DFT results

Zn3Au in P-6m2, No. 187 by AM05 → unit cell volume 59.74 Å³, number of atoms in the cell 4, volume per atom 14.94 Å³
TiLi2Na2O4 in C2/m, No. 12 by MACE-MPA-0 (machine-learned potential) → unit cell volume 206.4 Å³, number of atoms in the cell 18, volume per atom 11.47 Å³
C12H15N3S2 in Cc by r2SCAN+rVV10 → unit cell volume (Z = 4) 1224 Å³, volume per atom 9.560 Å³
AgNiCo2 in Pmm2, No. 25 by EAM (force field) → unit cell volume 51.34 Å³, number of atoms in the cell 4
Fe11NaO17 in R3m, No. 160 by r2SCAN+U → unit cell volume (hexagonal axes) 1089 Å³, number of formula units Z 3, volume per atom 12.52 Å³
Co in R-3m, No. 166 by r2SCAN meta-GGA → unit cell volume (hexagonal axes, 9 atoms) 96.09 Å³
LiZnSiO4H in P21, No. 4 by r2SCAN+D4 → unit cell volume (Z = 2) 159.4 Å³
BiMg2KSe in P2/m, No. 10 by r2SCAN+rVV10 → unit cell volume (10 atoms) 303.8 Å³